We ran r2SCAN+rVV10 on Cs2Ga2Bi2O (space group C2/m) and found that its unit cell volume (14 atoms) is 438.6 Å³.
When ZnMoTeO6 (space group P2_12_12, no. 18) is calculated with r2SCAN+D4, the unit cell volume is 237.6 Å³, the number of atoms in the cell is 18 and the volume per atom is 13.20 Å³.
When Ta3NbAsP3 (space group Cm, no. 8) is calculated with PET-OMAD-S (machine-learned potential), the unit cell volume is 254.1 Å³ and the number of formula units Z is 2.
When InC (space group P6_3/mmc, no. 194) is calculated with DFT (LDA), the unit cell volume is 63.22 Å³ and the number of formula units Z is 2.
We ran B3LYP on ZnSb2O6 (space group P42/mnm) and found that its unit cell volume is 209.0 Å³ and its number of formula units Z is 2.
When LiCdBO3 (lithium cadmium borate) (space group P-1, no. 2) is calculated with r2SCAN+D4, the unit cell volume (12 atoms) is 129.9 Å³.
We ran r2SCAN+rVV10 on CaMgSbI (space group R-3m) and found that its unit cell volume (hexagonal axes, Z = 6) is 793.4 Å³ and its volume per atom is 33.06 Å³.
We ran DFT-r2SCAN on Cr3CN (space group Cmcm, no. 63) and found that its unit cell volume is 173.6 Å³ and its number of formula units Z is 4.
When Zn2SnO4 (zinc orthostannate) (space group Cmmm, no. 65) is calculated with DFT-PBEsol, the unit cell volume (14 atoms) is 164.2 Å³.
When HgCd2S2Se (space group P3m1, no. 156) is calculated with PET-OMat-S (machine-learned potential), the unit cell volume (6 atoms) is 165.8 Å³.
When Au3InAl (space group P2_1/m, no. 11) is calculated with DFT-r2SCAN, the unit cell volume (Z = 2) is 189.9 Å³ and the volume per atom is 18.99 Å³.
When W2HfSnS8 (space group C2/m, no. 12) is calculated with DFT-PBEsol, the unit cell volume is 499.9 Å³ and the number of atoms in the cell is 24.